DFT results

Calculations on Bi₃Sn₃Sc₁₀ (P6̄2m) with DFT (r2SCAN) yield a Sc 3d orbital occupancy per atom of 1.9, a centre of gravity of the occupied Sc 3d states with respect to the Fermi energy of -1.56 eV, a Sn 5s orbital occupancy per atom of 1.4, a centre of gravity of the occupied Sn 5s states with respect to the Fermi energy of -7.85 eV, a Sn 5p orbital occupancy per atom of 3.4 and a centre of gravity of the occupied Sn 5p states with respect to the Fermi energy of -2.47 eV. With DFT (r2SCAN), we obtain for Ba5Zn4Al (P4/mmm) a ⟨V_Bader⟩(Ba) of 31.2 Å^3, a ⟨V_Bader⟩(Zn) of 36.5 Å^3 and a ⟨V_Bader⟩(Al) of 40.8 Å^3. With r2SCAN+rVV10 and r2SCAN, we obtain for Cd2Sn2AsP3 (C2) a Tr(ε∞)/3 of 11.35. Calculations on URb₂OCl₅ (I4mm) with r2SCAN+U yield a first-neighbor distance r(U–O) of 1.81 Å, a first-neighbor distance r(U–Cl) of 2.57 Å and a first-neighbor distance r(Rb–Cl) of 3.59 Å. Calculations on Na3PaPu2N6 (C2/m) with DFT (r2SCAN) yield a formation energy from the elements of -1.10 eV per atom. Calculations on F-43m CuI(100) on F-43m CdSe(100), fit 3 with r2SCAN+rVV10 (remark: not checked against measurements) yield a valence band offset Ev(CuI) − Ev(CdSe) of 1.61 eV and a conduction band offset Ec(CuI) − Ec(CdSe) of 2.22 eV. Calculations on CuEr₅S₄ (I4/m) with r2SCAN+rVV10 yield a mass per unit volume of 8.39 g cm⁻³, an energy above the convex hull of competing phases of 8 meV per atom and a density of states at the Fermi level of 0.25 per eV per atom. Calculations on BaFe2(P2O7)2 (C2/c) with r2SCAN+U yield an rms vibrational amplitude of barium along a single axis at T = 298 K of 0.130 Å, an rms vibrational amplitude of iron along a single axis at T = 298 K of 0.072 Å, an rms vibrational amplitude of phosphorus along a single axis at T = 298 K of 0.071 Å and an rms vibrational amplitude of oxygen along a single axis at T = 298 K of 0.098 Å. With DFT (r2SCAN), we obtain for Al₂SrGeO₆ (R3̄) a bulk modulus of 128 GPa. Calculations on WC-type MoP (101̄1) on top of anti-ThCr2Si2-type La₂BiO₂ (101) with r2SCAN+rVV10 yield a work of separation (WoS) of 1.62 J/m^2, a minimum distance across the interface d_min of 2.12 Å and a contact potential difference V_CPD of 0.85 eV. Calculations on Cu₂Bi₂O₂TeSe (P4mm) with DFT (r2SCAN) yield an elastic constant C11 of 148 GPa, an elastic constant C12 of 56.1 GPa, an elastic constant C13 of 56.1 GPa, an elastic constant C33 of 101 GPa, an elastic constant C44 of 18.4 GPa and an elastic constant C66 of 39.3 GPa. With hybrid DFT (HSE06), we obtain for Al4P2AsSb (Pmm2) (at 1.5 GPa) a calculated minimum direct energy gap of 1.291 eV. Calculations on the (01-12) surface of CoAuS2 (R-3m) (ending in S over CoAu, from the bulk band edges) with DFT (r2SCAN) yield a CBM depth below vacuum of 5.07 eV. Calculations on a magnesium atom occupying a gallium site in a-Ga₂O₃ with hybrid DFT (HSE06) (remark: this method missed its lab check; a learned potential made the glass) yield a standard deviation over sites of the vertical charge transition level above the VBM, charge 0 to -1 of 0.24 eV. Calculations on amorphous Mg61Si39 oxide with hybrid DFT (HSE06) (remark: a learned potential made the glass) yield a calculated band gap Eg including band-tail states of 5.237 eV. With r2SCAN + SOC, we obtain for triclinic H₃BO₃ a SOC-induced valence-band spin splitting of 0.00 meV, a spin-splitting parameter α of the valence band of 0.00 eV Å, a conduction-band spin splitting of 0.00 meV and a coefficient α of the linear-in-k spin splitting in the conduction band of 0.00 eV Å.